First-principles data

At the r2SCAN level, Pb₃Zr₅Se (P6₃/mcm) shows an energy above hull (E_hull) of 0.0 meV/atom, a cohesive energy per atom of 5.06 eV per atom, a density of states at the Fermi energy of 0.35 per eV per atom, a bare Sommerfeld coefficient of 7.56 mJ/(mol K²), a calculated density of 9.55 g/cc and a formation energy per atom including spin-orbit coupling of -0.692 eV per atom.
At the r2SCAN level, AlV₃H₃ (Pm3̄n) shows a cohesive energy per atom of 3.81 eV per atom, a density of states at the Fermi energy of 0.33 per eV per atom, a bare Sommerfeld coefficient of 5.46 mJ/(mol K²) and a calculated density of 4.89 g/cc.
At the PBEsol+DMFT level, V₂Ta₂Si₄AsP₃ (I4mm) shows an electronic specific heat coefficient of 8.69 mJ/(mol K²).
According to r2SCAN, IrFeMn₂ (I4̄m2) has a cohesive energy per atom of 4.82 eV per atom, a density of states at the Fermi energy of 0.41 per eV per atom, a bare Sommerfeld coefficient of 3.84 mJ/(mol K²), a calculated density of 11.03 g/cc and a formation energy per atom including spin-orbit coupling of -0.251 eV per atom.
According to r2SCAN, harmonic, at constant volume, Pt₂MoTi (Cmcm) has a CV(298 K) from r2SCAN harmonic phonons of 94.0 J/(mol K).
According to r2SCAN, Ga₃IrHf₃ (Cmcm) has an energy above hull (E_hull) of 89 meV/atom, a cohesive energy per atom of 5.61 eV per atom, a density of states at the Fermi energy of 0.51 per eV per atom, a bare Sommerfeld coefficient of 8.40 mJ/(mol K²), a calculated density of 12.65 g/cc and a formation energy per atom including spin-orbit coupling of -0.659 eV per atom.
At the r2SCAN, harmonic level, In₆Ba₄O₁₃ (Iba2) shows a r2SCAN ratio of the top to the bottom of the first phonon gap (1 if gapless) of 1, a zero-point vibrational energy (ZPVE) from the r2SCAN meta-GGA of 49.4 meV/atom and a vib. entropy (298 K, r2SCAN) of 616 J/(mol K).
At the r2SCAN level, Pd2In3 with Sb on 2 of 12 In sites shows a (V_compound − V_elements)/V_elements of -8.55 %, a heat of formation of -0.4939 eV/atom and a formation energy relative to competing phases of 0.0377 eV/atom.
At the r2SCAN level, Bi₂ErO₄Cl (P4/mmm) shows a constant-volume heat capacity (Cv, 50 K) of 47.2 J/(mol K), a constant-volume heat capacity (Cv, 100 K) of 93.6 J/(mol K), a constant-volume heat capacity (Cv, 200 K) of 145.6 J/(mol K), a constant-volume heat capacity (Cv, 298 K) of 169.6 J/(mol K), a constant-volume heat capacity (Cv, 600 K) of 191.2 J/(mol K) and a constant-volume heat capacity (Cv, 1000 K) of 196.0 J/(mol K).
According to r2SCAN, RhZrSi (P2₁/m) has an energy above hull (E_hull) of 16 meV/atom, a cohesive energy per atom of 6.41 eV per atom, a density of states at the Fermi energy of 0.57 per eV per atom, a bare Sommerfeld coefficient of 4.05 mJ/(mol K²) and a calculated density of 7.70 g/cc.
According to r2SCAN, InPd₁₂Sc₃ (P4/mmm) has an energy above hull (E_hull) of 3 meV/atom, a cohesive energy per atom of 4.75 eV per atom, a density of states at the Fermi energy of 0.62 per eV per atom, a bare Sommerfeld coefficient of 23.4 mJ/(mol K²) and a calculated density of 10.05 g/cc.
At the PBEsol+DMFT level, a (101̄0) slab of CoRh₅ (P3̄m1) (4.6 Å thin film) shows an electronic specific heat coefficient of 73.20 mJ/(mol K²).